According to r2SCAN, ordered AuGa0.5Al1.5 in R3m has a density ρ of 8.29 g/cm³, an energy above the lowest-energy combination of other phases of 3 meV per atom, a cohesive energy Ec of 3.83 eV atom⁻¹ and a total density of states (TDOS) at EF of 0.29 per eV per atom.